First-principles data

We ran r2SCAN meta-GGA on Ba2Mg3F10 (C2/m) and found that its bulk modulus B_0 is 77 GPa.

We ran r2SCAN meta-GGA on Bi2 Ga1 Zr6 (P-62m, hexagonal) and found that its volume-normalised absorption cross-section of a small spherical particle in water over 400–700 nm is 14 μm²/μm³ and its volume-normalised absorption cross-section of a small spherical particle in water over 700–1350 nm is 4.1 μm²/μm³.

We ran r2SCAN with HSE06's shift on amorphous Sb35As5Se48Te12 (remark: a learned potential made the glass) and found that its optical constant n at 1550 nm is 3.605.

We ran r2SCAN+rVV10 on a Bi1 Te1(211) slab (Fm-3m, cubic) and found that its work function Φ is 4.27 eV.

We ran r2SCAN+rVV10 shifted to the HSE06 gap on C6H6IKO4S (P2_1/c, monoclinic) and found that its threshold energy for direct absorption of 1 per micrometer is 4.68 eV, its calculated onset energy in excess of the band gap E_g is 0.01 eV, its threshold energy for direct absorption of 10 per micrometer is 4.84 eV, its direct absorption coefficient at 589 nm is 0.00 per μm and its ideal PCE at 0.5 μm absorber thickness (direct transitions only) is 0.0 %.

We ran r2SCAN+U shifted to the HSE06 gap on Bi3WO7 (C2) and found that its calculated onset energy in excess of the band gap E_g is 0.14 eV, its threshold energy for direct absorption of 10 per micrometer is 2.24 eV, its direct absorption coefficient at 589 nm is 7.2 per μm and its ideal PCE at 0.5 μm absorber thickness (direct transitions only) is 25.1 %.

When Au2Cu (Cmmm) is calculated with r2SCAN meta-GGA, the reflectance at 589 nm is 67.44 %, the real refractive index (589 nm) is 1.185, the k (589 nm) is 3.128, the real refractive index (193 nm) is 1.408 and the k (193 nm) is 1.494.

When Cu1 La1 Zn4 (P-6m2, hexagonal) is calculated with r2SCAN meta-GGA, the perceptual lightness L* is 81, the CIE a* is -3, the b* (CIELAB color) is -4 and the chroma (C*_ab) is 5.

When Ca4 N4 Ti1 (P-1, triclinic) is calculated with HSE06+D3, the E_f is -1.33 eV/atom.

When Mg2CuAl3 (P63/mmc) is calculated with r2SCAN meta-GGA, the width of the photon-energy range with hyperbolic dispersion is 0.00 eV and the interband ε_2 averaged over 800–2500 nm is 75.

We ran r2SCAN meta-GGA on Au4 Ba2 Ge5 (Fmmm, orthorhombic) and found that its real part of the dielectric constant at a wavelength of 633 nm is -8.9 and its imaginary part of the dielectric function at 633 nm is 17.

When conduction electrons in Ag1 F1 O2 Sr2 (R-3m, rhombohedral) is calculated with HSE06+SOC, the thermoelectric power (TEP) at 900 K with doping of 1e+18 per cubic centimetre is -617 μV K⁻¹, the thermoelectric power (TEP) at 900 K with doping of 1e+19 per cubic centimetre is -420 μV K⁻¹, the thermoelectric power (TEP) at 900 K with doping of 1e+20 per cubic centimetre is -231 μV K⁻¹ and the thermoelectric power (TEP) at 900 K with doping of 1e+21 per cubic centimetre is -102 μV K⁻¹.

When Er1 Mo4 Na5 O16 (I4_1/a, tetragonal) is calculated with r2SCAN meta-GGA, the largest ω_LO among the polar modes is 950 1/cm.

We ran r2SCAN+D3(BJ) on InSbTe2Se (P21/m) and found that its E_f is -0.19 eV/atom.

When H1 N2 P1 (P2/c, monoclinic) is calculated with r2SCAN meta-GGA, the distance to the convex hull is 9 meV per atom, the cohesive energy per atom is 4.29 eV/atom and the mass per unit volume is 2.67 g/cm^3.

We ran optPBE-vdW on NbReS2Te2 (Imm2) and found that its density of states within about 0.4 eV of the Fermi energy is 0.540 states/eV per atom.

We ran r2SCAN meta-GGA on LaTaN3 (Cm) and found that its mean La on-site force constant is 185 N/m, its mean Ta on-site force constant is 418 N/m and its mean N on-site force constant is 237 N/m.

We ran r2SCAN+rVV10 on beta-ZrNBr and found that its minimum zirconium–nitrogen bond distance d_min is 2.15 angstrom and its minimum zirconium–bromine bond distance d_min is 2.89 angstrom.

When Ca3 Mg4 Sr2 (P-3m1, trigonal) is calculated with r2SCAN meta-GGA, the interband part of Im ε(ω) at a photon energy of 3 eV is 4.2 and the interband part of Im ε(ω) at a photon energy of 5 eV is 2.2.

We ran r2SCAN meta-GGA on Al1 Hf4 Sc1 (C2/m, monoclinic) and found that its absolute value of eQV_zz/h at the aluminum nucleus is 1.75 MHz and its highest Al NQR frequency is 0.522 MHz.

We ran HSE06 hybrid DFT on an Al1 Sc1 Se5 Sr2(100) slab (Cmc2_1, orthorhombic) (terminated by a half layer of Al1 Sc1 Se5 Sr2, with Al1 Sc1 Se5 Sr2 beneath, from the bulk band edges) and found that its surface ionization potential is 5.43 eV.

When Al1 Co1 Sc4 (F-43m, cubic) is calculated with r2SCAN meta-GGA, the interstitial electron count per f.u. is 0.20.

We ran r2SCAN+U+rVV10 on Cu3 Fe1 O9 Rh4 (P-6m2, hexagonal) and found that its shear modulus is 48 GPa and its Young's modulus of elasticity is 134 GPa.

When a Ga1 K3 Te3(100) slab (P2_1/c, monoclinic) (KTe-terminated, with K beneath, from the bulk band edges) is calculated with r2SCAN+rVV10, the conduction band minimum below the vacuum level is 2.34 eV.